DFT results

| Compound | Symmetry | Case | Functional | Remark | Result |
|---|---|---|---|---|---|
| Fe₂AsP | Pmc2₁, no. 26 | - | r2SCAN | - | log moment slope with log volume 3.01; hydrostatic bulk modulus 118 GPa |
| Ta-V-Pt compound TaVPt₆ | P4/mmm, no. 123 | - | r2SCAN | - | elastic constant (C11) 372 GPa; elastic constant (C12) 203 GPa; elastic constant (C13) 205 GPa; elastic constant (C33) 366 GPa; elastic constant (C44) 139 GPa; elastic constant (C66) 143 GPa |
| Ti-Pt-Cu compound TiPtCu₄ | F-43m, no. 216 | applied [110]–[001] shear of +4.5% | PET-OMat-S (machine-learned potential) | - | lowest optical phonon at the zone centre (negative if imaginary) 62.61 cm⁻¹ |
| Fm-3m Al(110) on Cmc21 HfGeTe4(010) | - | - | r²SCAN+rVV10 | this method failed a lab check: work of separation | work of separation 0.503 J/m² |
| Mo2Pd3 | I4/mmm | - | r2SCAN | - | plasma frequency 4.82 eV; rms Fermi velocity 3.69 ×10⁵ m/s; resistivity times mean free path 9.15 ×10⁻¹⁶ Ω m²; lowest plasma frequency 4.63 eV; highest plasma frequency 4.91 eV; resistivity times mean free path along best axis 8.72 ×10⁻¹⁶ Ω m² |
| B3 aluminum arsenide | - | point defect V_As | HSE06 | - | metastable transition level above valence band (+3/+2) 0.46 eV; metastable transition level below conduction band (+3/+2) 1.63 eV; metastable transition level above valence band (+2/+1) 0.20 eV; metastable transition level below conduction band (+2/+1) 1.89 eV; metastable transition level above valence band (+1/0) 1.38 eV; metastable transition level below conduction band (+1/0) 0.72 eV |
| SrGeOSe₂ | P2₁2₁2₁, no. 19 | - | HSE06 | doubtful: it includes the strain energy of another functional's geometry | energy of formation -1.57 eV/atom |
| HfTaO₃N | P2₁, no. 4 | - | r2SCAN | - | electrons per atom (filled shells, N 2p) 4.2; band centre from the valence band top (filled shells, N 2p) -1.80 eV |